At the r2SCAN level, SrAl2O4 (C2) shows a volume of the conventional unit cell (28 atoms) of 385.8 Å³. According to PBEsol, Sc₂GaAlO₆ (Cm) has a unit-cell volume of 211.2 Å³ and a number of atoms in the cell of 20. At the PET-MAD-S 1.6 (machine-learned potential) level, Ti₄Mo₅ (I4/mmm) shows a unit cell volume (Z = 2) of 290.2 Å³. According to r2SCAN, NaLi2LaBi2 (P-3m1) has a unit cell volume (6 atoms) of 156.5 Å³. According to r2SCAN, RaBaI2F2 (P4mm) has a volume of the unit cell (6 atoms) of 182.1 Å³. At the HSE06 level, ZrTi₃Pd₄In₂Sb₂ (C2) shows a unit-cell volume (24 atoms) of 477.2 Å³. According to r²SCAN+rVV10, BaIrNiZn (R3m) has a unit cell volume (hexagonal axes, 12 atoms) of 257.7 Å³. At the PET-OMat-S (machine-learned potential) level, Pb₃Sb (Pmmm) (remark: doubtful: it relaxed to a cell whose proportions differ from the given one's by over 8%) shows a volume of the unit cell of 123.9 Å³ and a number of atoms in the cell of 4. According to r2SCAN, TaPdCu₄ (F4̄3m) has a volume of the conventional unit cell (24 atoms) of 307.0 Å³ and a volume per atom of 12.79 Å³. At the TM level, Pb₃AsClBr₂ (P4/mmm) shows a unit cell volume of 224.2 Å³, a number of atoms in the cell of 7 and a volume per atom of 32.03 Å³. According to PBEsol, YInF₄ (C2/c) has a unit-cell volume (24 atoms) of 445.6 Å³ and a volume per atom of 18.57 Å³. At the r2SCAN level, Dy₄CrMn₃BeB₁₅ (Pm) shows a volume of the conventional unit cell of 236.4 Å³ and a number of formula units Z of 1. At the r2SCAN level, InTa2N2 (Amm2) shows a cell volume V of 136.5 Å³ and a number of atoms in the cell of 10. At the EAM (force field) level, TaWCo3Ni3 (Amm2) shows a unit cell volume of 194.3 Å³, a number of atoms in the cell of 16 and a volume per atom of 12.14 Å³. According to r2SCAN, HfCuGe (P6₃/mmc) has a cell volume of 95.15 Å³ and a number of formula units Z of 2. At the SevenNet-0 (machine-learned potential) level, Mg₂Sn₃O₅ (Imm2) shows a volume of the conventional unit cell of 347.2 Å³ and a number of formula units Z of 2.